crystal & symmetry & method & k (film, λ = 248 nm) & index of refraction of the film at 248 nm \\
\hline
Ba2Ni2Cu & R-3m, no. 166 & r²SCAN+rVV10, with independent particles & 1.55 & 0.98 \\